CuAlSTe (Cc) was studied in SevenNet-0 (machine-learned potential), where its cell volume V (16 atoms) equals 368.0 Å³.
InAlO₃ (C2/m, #12) was studied in PBE+D3(BJ), where its cell volume V equals 241.1 Å³, its number of formula units Z equals 4 and its volume per atom equals 12.05 Å³.
Within PET-MAD-S 1.6 (machine-learned potential), Cs₂AuI (R3m, #160) is found to have a cell volume V (hexagonal axes) of 625.4 Å³ and a number of formula units Z of 3.
HfV₂C₂ (R-3m, #166) was studied in r2SCAN, where its cell volume V (hexagonal axes) equals 173.7 Å³ and its number of atoms in the cell equals 15.
Hf₃ZrN₂ (C2/m, #12) was studied in r2SCAN, where its cell volume V equals 377.5 Å³ and its number of formula units Z equals 4.
Li₃LaAs₂ (P-3m1, #164) was studied in PBEsol, where its cell volume V equals 112.0 Å³ and its number of atoms in the cell equals 6.
Within LDA, CaMn₂O₄ (Pbcm, #57) is found to have a cell volume V of 283.4 Å³ and a number of atoms in the cell of 28.
TiV₂C (Cmcm, #63) was studied in PBEsol, where its cell volume V equals 179.4 Å³ and its number of formula units Z equals 4.